compound	symmetry	case	method	remark	result
Pd<sub>8</sub>In	I4/mmm, tetragonal	(110) face, 17.6 Å film	HSE06	-	calculated band gap E<sub>g</sub> 0.00 eV
Cu<sub>2</sub>CdSiSeS<sub>3</sub>	Cm, monoclinic	at 300 K	r2SCAN	-	median phonon mean free path for heat conduction 130 nm; median group velocity of heat-carrying phonons 2.4 km s⁻¹; κ-weighted median phonon relaxation time 49 ps
LiNiH<sub>3</sub>	Pm-3m, cubic	-	r²SCAN+SOC	The undoped crystal's own electrons and holes change the coefficient by 10 μV/K or more up to 10²¹ per cm³ at 300 K, up to 10²¹ at 600 K and up to 10²¹ at 900 K, and the second set's often at heavier doping and lower temperature too. Those values, of which some even have their sign reversed, hang on the overlap, and on giving electrons and holes the same relaxation time. r2SCAN can close a real gap. HSE06 gives these bands no gap	S<sub>undoped</sub>(300 K) -1 μV/K; S<sub>undoped</sub>(600 K) -4 μV/K; S<sub>undoped</sub>(900 K) -5 μV/K
CrMnRuSn	F-43m, cubic	-	r2SCAN	-	real part of the dielectric function at 633 nm 8.3; imaginary part of the dielectric constant at a wavelength of 633 nm 19
YPt2Ge2	P4/nmm	-	r2SCAN	-	G-modulus 20.6 GPa; Young modulus 59.1 GPa; negative ratio of transverse to axial strain 0.43; calculated density 11.3 g/cm3; hydrostatic bulk modulus 141 GPa; universal elastic anisotropy index 4.1
ZrFeCoSi<sub>2</sub>	I-4m2, tetragonal	-	r2SCAN	-	Zr 4d PDOS per atom integrated over occupied states 3.0; occupied Zr 4d band centre relative to E<sub>F</sub> -2.73 eV; Fe 3d PDOS per atom integrated over occupied states 7.1; occupied Fe 3d band centre relative to E<sub>F</sub> -1.76 eV; Co 3d PDOS per atom integrated over occupied states 8.0; occupied Co 3d band centre relative to E<sub>F</sub> -2.11 eV
Sr<sub>6</sub>CaZr(BO<sub>3</sub>)<sub>6</sub>	R-3, rhombohedral	V<sub>O</sub>, site 18f at 0.01 0.26 0.19	r²SCAN with HSE06 band edges	-	PL FWHM (300 K, hole capture, initial charge 0) 0.87 eV
AuIrTe<sub>2</sub>	R-3m, rhombohedral	-	r²SCAN+rVV10	-	CBM effective mass 0.29 m_0